First-principles data

We ran DFT-r2SCAN on Ti2V7Fe [P4/mmm] and found that its density is 6.10 g/cm³, its energy above competing phases is 1 meV/atom, its cohesive energy is 4.72 eV/atom and its states at Fermi level is 1.09 per eV per atom.
We ran r2SCAN+rVV10 on NaYCr₂N₄ [#82] and found that its density is 4.50 g/cm³, its cohesive energy is 4.88 eV/atom and its states at Fermi level is 0.222 per eV per atom.
When Ta₂RuPtSn₂ [#115] is calculated with DFT-r2SCAN, the density is 12.48 g/cm³ and the cohesive energy is 6.20 eV/atom.
We ran DFT-PBE on KF₂ [#123] and found that its density is 2.31 g/cm³, its energy above competing phases is 25 meV/atom and its cohesive energy is 2.94 eV/atom.